At the HSE06 hybrid DFT level, Y3AgCuAuTe6 in No. 1 shows a unit cell volume (12 atoms) of 373.2 Å³.
At the r2SCAN meta-GGA level, BaMg2O3 in No. 71 shows a unit cell volume (Z = 2) of 158.1 Å³.
According to r2SCAN+rVV10, NaBaAs in No. 189 has a unit cell volume of 268.5 Å³, a number of formula units Z of 3 and a volume per atom of 29.83 Å³.
According to DFT (PBEsol), YSeO3F in No. 11 has a unit cell volume (Z = 2) of 197.7 Å³.
According to rVV10, Sc2Sb2SeS5 in No. 6 has a unit cell volume of 243.7 Å³ and a number of formula units Z of 1.
According to r2SCAN meta-GGA, MgY2Ag in No. 11 has a unit cell volume of 208.7 Å³, a number of formula units Z of 2 and a volume per atom of 26.09 Å³.
At the N12 level, In2AsSb in No. 26 shows a unit cell volume (8 atoms) of 250.7 Å³.
According to DFT (PBEsol), KCrS2 in R-3m has a unit cell volume (hexagonal axes) of 235.0 Å³ and a number of atoms in the cell of 12.
According to r2SCAN meta-GGA, Ni4SnSb12 in No. 204 has a unit cell volume of 791.5 Å³ and a number of atoms in the cell of 34.
At the WC level, NiCu in No. 221 shows a unit cell volume (2 atoms) of 21.77 Å³.
At the r2SCAN meta-GGA level, Mg4Mn3RuAl4 in No. 71 (remark: doubtful) shows a unit cell volume of 464.8 Å³, a number of formula units Z of 2 and a volume per atom of 19.37 Å³.
At the DFT (PBEsol) level, MnRu3 in No. 59 shows a unit cell volume (8 atoms) of 101.1 Å³.